DFT results

orthorhombic Sr2Pd5As3 [Ibam]
functional: r2SCAN
unit-cell volume (Z = 4): 800.0 Å³

trigonal Ba2C2O [P-3m1]
functional: r2SCAN
unit-cell volume: 108.7 Å³
number of atoms in the cell: 5

tetragonal ordered Zr2In0.5Ga0.5 [I422]
functional: PET-OMAD-S (machine-learned potential)
unit-cell volume (12 atoms): 252.8 Å³
volume per atom: 21.06 Å³

monoclinic CsInS2 [C2/c]
functional: MACE-MPA-0 (machine-learned potential)
unit-cell volume: 602.1 Å³
number of atoms in the cell: 16
volume per atom: 37.63 Å³

La3NdCr4O12 [Pm]
functional: PBE+U
unit-cell volume (Z = 1): 244.0 Å³

trigonal ordered Sn1.5Si1.5Pb [P3m1]
functional: r2SCAN
unit-cell volume (8 atoms): 244.0 Å³

Ca3Ge [Pm-3m]
functional: r2SCAN
unit-cell volume (Z = 1): 113.4 Å³

trigonal BaMgAu2Zn2 [P-3m1]
functional: MACE-MPA-0 (machine-learned potential)
unit-cell volume: 138.8 Å³
number of atoms in the cell: 6

tetragonal ZrTa3Si4Te4 [I4mm]
functional: rVV10
unit-cell volume (Z = 2): 531.0 Å³

rhombohedral Ga4AlInN6 [R3]
functional: GFN1-xTB (tight binding)
unit-cell volume (hexagonal axes, Z = 3): 483.9 Å³

Cu3ZnF7 [R3m]
functional: r2SCAN+U
unit-cell volume (hexagonal axes): 459.4 Å³
number of formula units Z: 3

monoclinic C2H4P4 [Cc]
functional: r2SCAN+D3(BJ)-ATM
unit-cell volume (Z = 4): 666.1 Å³
volume per atom: 16.65 Å³

tetragonal KNa3Li12Si4O16 [I4/m]
functional: r2SCAN
unit-cell volume: 730.1 Å³
number of formula units Z: 2
volume per atom: 10.14 Å³

monoclinic SrMgAs2O7 [P2_1/c]
functional: HSE06
unit-cell volume: 620.0 Å³
number of formula units Z: 4

monoclinic Li4WO5 [Cc]
functional: r2SCAN+U
unit-cell volume: 349.6 Å³
number of atoms in the cell: 40
volume per atom: 8.740 Å³

monoclinic Mg3HgS2SeTe [Cm]
functional: PBEsol
unit-cell volume: 424.1 Å³
number of formula units Z: 2
volume per atom: 26.50 Å³